- ScIrGe (No. 62): r2SCAN elastic constant (C11) 238 GPa, elastic constant (C12) 82.6 GPa, elastic constant (C13) 125 GPa, elastic constant (C22) 269 GPa, elastic constant (C23) 160 GPa, elastic constant (C33) 281 GPa
- Ni3In (I4/mmm): r2SCAN unscreened plasma energy of free electrons 3.48 eV, lowest plasmon 13.20 eV, plasmonic quality −ε1/ε2 at 633 nm 0.66, sunlight absorbed by an opaque piece 35 %, daylight through a 10 nm film 31 %, mean interband ε2 from 800 to 2500 nm 51
- Cs$_2$LiVI$_6$ (No. 164): PET-OMat-S (machine-learned potential) (remark: without LO-TO splitting) highest zone-center phonon frequency 241 cm-1
- In$_3$VO$_7$ (No. 63), electrons: r2SCAN+SOC Seebeck coefficient at 300 K (doping 1e+18 per cm³) -600 μV/K, Seebeck coefficient at 300 K (doping 1e+19 per cm³) -404 μV/K, Seebeck coefficient at 300 K (doping 1e+20 per cm³) -227 μV/K, Seebeck coefficient at 300 K (doping 1e+21 per cm³) -82 μV/K
- NbRuAs (No. 189): r2SCAN quadrupole coupling size (Ru) 42.9 MHz, highest NQR line (Ru) 12.8 MHz
- ordered Cs$_{0.5}$Rb$_{1.5}$ZnPb (No. 6): r2SCAN energy above hull 8 meV/atom, cohesive energy 1.65 eV/atom, density 4.64 g/cm³, formation energy with spin-orbit coupling -0.219 eV/atom
- stoiberite (Cu$_5$V$_2$O$_{10}$), (10-2) surface plane, Cu termination above O: r2SCAN moment within spheres of topmost atoms (Cu) 0.57 μB
- La$_2$O$_2$(O$_2$) (No. 12), O-site vacancy (V$_{\mathrm{O}}$), 4i site at (0.15, 0, 0.86), in equilibrium with the host's decomposition products: r2SCAN with HSE06 band edges (remark: further charges may be stable) formation energy with Fermi level at valence band top (charge 0) 0.28 eV, formation energy with Fermi level at valence band top (charge -1) 2.47 eV, formation energy with Fermi level at valence band top (charge -2) 4.71 eV
- Ca$_4$GaSi$_3$ (No. 25): r2SCAN (remark: metallic, and in good metals electrons carry most of the heat) bulk over shear modulus 1.29, longitudinal sound speed 6.33 km/s, transverse sound speed 3.91 km/s, mean sound speed 4.32 km/s, Debye temperature 443 K, minimum lattice thermal conductivity 0.94 W/(m K)
- (001)-oriented BaAl$_2$C$_2$ surface (No. 140): r2SCAN surface ionization energy 1.8 eV
- Ti$_2$MoAl (No. 225): PBEsol (remark: without LO-TO splitting) highest zone-center phonon frequency 339 cm-1
- Bi2MgO4 (C2/m), F on O's site, site 4i at 0.38 0 0.55: r2SCAN with HSE06 band edges zero phonon line (hole capture at charge 0) 3.02 eV, relaxation energy (hole capture at charge 0) 1.10 eV, mean phonon energy (hole capture at charge 0) 35 meV, lower bound on the Huang Rhys factor (hole capture at charge 0) 31.0, classical barrier to nonradiative capture (hole capture at charge 0) 0.84 eV, emission peak if radiative (hole capture at charge 0) 1.92 eV
- (331)-oriented PtCuBe$_2$ surface (No. 225): r2SCAN surface energy 1.8 J/m2
- Sr$_2$YRh$_4$Sb$_3$ (No. 115): r2SCAN plasma frequency 2.63 eV, rms Fermi velocity 3.61 ×10⁵ m/s, resistivity times mean free path 27.7 ×10⁻¹⁶ Ω m², lowest plasma frequency 2.61 eV, highest plasma frequency 2.63 eV, resistivity times mean free path along best axis 26.8 ×10⁻¹⁶ Ω m²
- SbTe$_2$Se$_6$ (No. 2): r2SCAN+rVV10 volume 31 Å³/atom
- (010)-oriented CaRhZn surface (No. 62), 13.1 Å thick: r2SCAN+rVV10 work function 3.5 eV
- CaCoAgGe (P4/nmm): r2SCAN width of hyperbolic range 0.00 eV, mean interband ε2 from 800 to 2500 nm 27
- Ba$_3$SbP (No. 65): HSE06 calculated least direct gap 0.34 eV, calculated band gap with spin-orbit coupling 0.26 eV, calculated least direct gap with spin-orbit coupling 0.26 eV
- C10H12I4N2Pb (P21/c): r2SCAN+rVV10 hole mass (at 3° from c) 0.50 m_e, hole mass (along b) 0.51 m_e, hole mass (at 3° from the normal to the bc plane) 1.4 m_e
- Sc$_4$Pd$_2$CuAl (No. 166): r2SCAN volume 18 Å³/atom
- Mg4HgO5 (I4/m): PBEsol mean electron effective mass 0.28 m_e
- Pd$_2$SnO$_6$ (No. 12), at a temperature of 600 K: r2SCAN+rVV10 median speed (heat carriers along the worst direction) 1.3 km/s, median lifetime (heat carriers along the worst direction) 20 ps
- Sr$_2$MnSnO$_6$ (No. 87), +1.2% biaxial strain parallel to (001): PET-OMat-S (machine-learned potential) lowest optical phonon at the zone centre (negative if imaginary) -75.88 cm⁻¹
- stannic selenite (Sn(SeO$_3$)$_2$) (No. 146): r2SCAN+rVV10 shifted to the HSE06 gap onset of direct absorption at 1 per μm 4.70 eV, calculated onset above band gap 0.10 eV, onset of direct absorption at 10 per μm 4.73 eV, direct absorption at 589 nm 0.00 per μm, efficiency of an ideal solar cell 0.5 μm thick by direct absorption 0.0 %
- Ga$_2$AlPAs$_2$ (No. 5), neutral native Ga interstitial (Ga$_{\mathrm{i}}$), periodic cell with 48 atoms: r2SCAN calculated widest gap near the Fermi level 1.303 eV, calculated gap between filled and empty levels 0.000 eV
- TiWNiAl$_5$ (No. 3), +3% axial strain in the [010] direction: LDA+SOC density of states within about 0.2 eV of the Fermi level 0.651 states/eV per atom
- Cu$_3$Au$_2$Zn$_3$ (No. 47): r2SCAN reflectance (450 nm) 56 %, reflectance (550 nm) 58 %, reflectance (633 nm) 84 %, reflectance (650 nm) 87 %
- Ca3Co8B6 (Fmmm): r2SCAN elastic constant (C44) 120 GPa, elastic constant (C55) 124 GPa, elastic constant (C66) 102 GPa
- HfZr$_3$SnO$_{10}$ (No. 160): PBEsol mean electron effective mass 2.03 m_e
- CoPd$_7$ (No. 225): r2SCAN volume 15 Å³/atom
- Pb$_2$Fe$_2$OS$_2$F$_2$ (No. 139), -2% biaxial strain parallel to (001): PBEsol lowest optical phonon at the zone centre (negative if imaginary) 48.01 cm⁻¹
- BiMgIO$_6$ (No. 149): r2SCAN mean Bader basin volume (Bi) 17.9 Å³, mean Bader basin volume (Mg) 4.5 Å³, mean Bader basin volume (I) 8.4 Å³, mean Bader basin volume (O) 14.3 Å³